{"formula": "orthorhombic Sr6Co(CN2)2N3", "sg": "P2_12_12", "xc": "r2SCAN", "elastic stiffness C44 [GPa]": 21.4, "elastic stiffness C55 [GPa]": 24.9, "elastic stiffness C66 [GPa]": 31.2}
{"formula": "NaCu2SnF8", "sg": "Cmmm", "xc": "r²SCAN+U", "Cu-site μ_spin magnitude (incl. SOC) [μB]": 0.42, "net spin moment μ_S from a spin-orbit calculation [μB per formula unit]": 0.99}